{"formula": "ordered TlCd0.5Zn0.5F3", "sg": "P4/mmm", "xc": "LDA", "unit-cell volume (10 atoms) [Å³]": 146.4}
{"formula": "TaMo2", "sg": "Cmcm", "xc": "r2SCAN", "volume of the unit cell [Å³]": 195.8, "number of formula units Z": 4}
{"formula": "MoH2", "sg": "Fm-3m", "xc": "PBEsol", "unit cell volume (12 atoms) [Å³]": 83.38, "volume per atom [Å³]": 6.948}
{"formula": "GaAgAu4La2", "sg": "R-3m", "xc": "PW91", "volume of the conventional unit cell (hexagonal axes) [Å³]": 532.1, "number of atoms in the cell": 24}
{"formula": "Cu4KP3", "sg": "R-3m", "xc": "optB86b-vdW", "unit cell volume (hexagonal axes, 24 atoms) [Å³]": 416.7, "volume per atom [Å³]": 17.36}
{"formula": "CuTiO5Te", "sg": "Pna21", "xc": "r2SCAN+rVV10", "unit-cell volume (Z = 4) [Å³]": 374.4, "volume per atom [Å³]": 11.70}
{"formula": "AlB5Sb5As", "sg": "Pm", "xc": "HISS", "volume of the unit cell (12 atoms) [Å³]": 222.6}
{"formula": "Sn5Si3", "sg": "P-43m", "xc": "GFN1-xTB (tight binding)", "unit-cell volume [Å³]": 231.9, "number of formula units Z": 1}
{"formula": "Pb2Au8Sb", "sg": "C2/m", "xc": "PET-MAD-S 1.6 (machine-learned potential)", "cell volume (22 atoms) [Å³]": 470.7, "volume per atom [Å³]": 21.40}
{"formula": "InFe2Hf2", "sg": "P4/mbm", "xc": "r2SCAN", "conventional cell volume (10 atoms) [Å³]": 175.4, "volume per atom [Å³]": 17.54}
{"formula": "Ba2AlTaO6", "sg": "Fm-3m", "xc": "r2SCAN", "cell volume V (Z = 4) [Å³]": 507.0}
{"formula": "monoclinic GaTlSe2", "xc": "rVV10", "remark": "it relaxed far from the starting structure", "volume of the conventional unit cell (64 atoms) [Å³]": 1857}
{"formula": "Sn2Sr3BaS8", "sg": "C2", "xc": "HSE06", "unit-cell volume [Å³]": 805.4, "number of formula units Z": 2}
{"formula": "CuCd2", "sg": "P4/mmm", "xc": "r2SCAN", "conventional cell volume (6 atoms) [Å³]": 104.9}
{"formula": "MnNb", "sg": "Pm-3m", "xc": "mBEEF", "unit-cell volume [Å³]": 27.61, "number of atoms in the cell": 2}
{"formula": "Ag7Pd5", "sg": "C2/m", "xc": "PBEsol", "unit-cell volume (24 atoms) [Å³]": 376.6}
{"formula": "IrNaAsO6", "sg": "P312", "xc": "r2SCAN", "cell volume (9 atoms) [Å³]": 110.3}
{"formula": "TiTaWVC2", "sg": "Pm", "xc": "PBE", "unit cell volume (12 atoms) [Å³]": 151.4, "volume per atom [Å³]": 12.62}
{"formula": "wurtzite LiCl", "xc": "PBEsol+U", "unit cell volume [Å³]": 80.86, "number of atoms in the cell": 4, "volume per atom [Å³]": 20.22}
{"formula": "Nb2SrBaO6", "sg": "Fm-3m", "xc": "HSE06", "cell volume [Å³]": 532.0, "number of formula units Z": 4, "volume per atom [Å³]": 13.30}
{"formula": "HfNbGe2O8", "sg": "I-4m2", "xc": "PBE", "unit-cell volume (Z = 2) [Å³]": 285.0}
{"formula": "Al4Pt2Co", "sg": "R-3m", "xc": "PBEsol", "cell volume V (hexagonal axes) [Å³]": 304.7, "number of formula units Z": 3}
{"formula": "TiGe", "sg": "Cmcm", "xc": "r2SCAN", "unit-cell volume (Z = 4) [Å³]": 127.9}
{"formula": "In3PAsSb", "sg": "Imm2", "xc": "r2SCAN+rVV10", "unit cell volume [Å³]": 351.0, "number of atoms in the cell": 12, "volume per atom [Å³]": 29.25}
{"formula": "CmNi2", "sg": "Fd-3m", "xc": "r2SCAN", "cell volume V [Å³]": 363.7, "number of atoms in the cell": 24}
{"formula": "NbSc2Si2", "sg": "P4/mbm", "xc": "HSE12", "volume of the unit cell [Å³]": 178.8, "number of formula units Z": 2}
{"formula": "LaBaS2F", "sg": "P4/nmm", "xc": "PBEsol", "unit cell volume [Å³]": 250.9, "number of formula units Z": 2, "volume per atom [Å³]": 25.09}
{"formula": "Ta7TlO19", "sg": "P-6c2", "xc": "r2SCAN", "volume of the unit cell (54 atoms) [Å³]": 671.2}
{"formula": "MoVAlO7", "sg": "P-1", "xc": "r2SCAN", "volume of the unit cell (Z = 2) [Å³]": 265.8}
{"formula": "CuBa2Te3", "sg": "Cmcm", "xc": "r2SCAN", "unit cell volume (48 atoms) [Å³]": 1797}
{"formula": "Cr2CdSe4 spinel", "xc": "PBE", "unit cell volume (56 atoms) [Å³]": 1283, "volume per atom [Å³]": 22.91}
{"formula": "Sr4Ba2N3H3", "sg": "Cm", "xc": "r2SCAN+rVV10", "volume of the unit cell (Z = 2) [Å³]": 497.3}